Task: estimate the r2SCAN result for YSc4Rh5 (No. 123).
Answer: ε″ (interband, 3 eV) 6.4 and ε″ (interband, 5 eV) 13

Q: What does r2SCAN give for ScPt5 (No. 65)?
A: The ε″ (interband, 0.5 eV) is 102, the ε″ (interband, 0.75 eV) is 60, the ε″ (interband, 1 eV) is 50, the ε″ (interband, 1.25 eV) is 35, the ε″ (interband, 1.5 eV) is 27 and the ε″ (interband, 2 eV) is 25.

Q: What does r2SCAN give for Pd7ZnSb2Te2 (I4/mmm)?
A: The ε″ (interband, 0.5 eV) is 57, the ε″ (interband, 0.75 eV) is 52, the ε″ (interband, 1 eV) is 45, the ε″ (interband, 1.25 eV) is 34, the ε″ (interband, 1.5 eV) is 27 and the ε″ (interband, 2 eV) is 16.

Q: What does r2SCAN give for YSc2Ni4Si4 (Immm)?
A: The ε″ (interband, 0.5 eV) is 24, the ε″ (interband, 0.75 eV) is 17, the ε″ (interband, 1 eV) is 16, the ε″ (interband, 1.25 eV) is 24, the ε″ (interband, 1.5 eV) is 20 and the ε″ (interband, 2 eV) is 19.

Q: What does r2SCAN give for UFe8Al4 (No. 139)?
A: The ε″ (interband, 3 eV) is 14 and the ε″ (interband, 5 eV) is 7.5.

Q: What does r2SCAN give for MgZr4Ag (No. 123)?
A: The ε″ (interband, 3 eV) is 15 and the ε″ (interband, 5 eV) is 6.1.

Q: What does r2SCAN give for Pd2CuGe4 (No. 166)?
A: The ε″ (interband, 3 eV) is 10 and the ε″ (interband, 5 eV) is 6.6.

Task: estimate the r2SCAN result for Ti5Ru6Al (No. 71).
Answer: ε″ (interband, 3 eV) 29 and ε″ (interband, 5 eV) 13

Q: What does r2SCAN give for Zr6Rh16Si7 (No. 225)?
A: The ε″ (interband, 3 eV) is 17 and the ε″ (interband, 5 eV) is 7.7.

Q: What does r2SCAN give for BaNiZrS3 (No. 63)?
A: The ε″ (interband, 0.5 eV) is 4.3, the ε″ (interband, 0.75 eV) is 5.2, the ε″ (interband, 1 eV) is 5.0, the ε″ (interband, 1.25 eV) is 5.0, the ε″ (interband, 1.5 eV) is 7.5 and the ε″ (interband, 2 eV) is 11.

Task: estimate the r2SCAN result for Fe3Rh4Al (No. 47).
Answer: ε″ (interband, 0.5 eV) 36, ε″ (interband, 0.75 eV) 21, ε″ (interband, 1 eV) 21, ε″ (interband, 1.25 eV) 24, ε″ (interband, 1.5 eV) 26 and ε″ (interband, 2 eV) 27

Task: estimate the r2SCAN result for Sc2NiAg (No. 225).
Answer: ε″ (interband, 3 eV) 8.3 and ε″ (interband, 5 eV) 7.2

Task: estimate the r2SCAN result for YSc2AuC (No. 123).
Answer: ε″ (interband, 3 eV) 11 and ε″ (interband, 5 eV) 8.0

Q: What does r2SCAN give for Zr2V3Si (P63/mmc)?
A: The ε″ (interband, 0.5 eV) is 87, the ε″ (interband, 0.75 eV) is 64, the ε″ (interband, 1 eV) is 51, the ε″ (interband, 1.25 eV) is 41, the ε″ (interband, 1.5 eV) is 30 and the ε″ (interband, 2 eV) is 21.

Task: estimate the r2SCAN result for Sr2PtSi3 (No. 191).
Answer: ε″ (interband, 3 eV) 12 and ε″ (interband, 5 eV) 5.3

Q: What does r2SCAN give for Y2Mg (No. 63)?
A: The ε″ (interband, 3 eV) is 9.1 and the ε″ (interband, 5 eV) is 4.8.